Simulation summary

When Mg2AgZnHg2 in C2/m is calculated with r2SCAN meta-GGA (remark: doubtful: the cell and its end members may not have kept one structure), the energy of mixing from Mg2AgZn3 and Mg2AgHg3 in the R-3m structure is -8.750 meV/atom.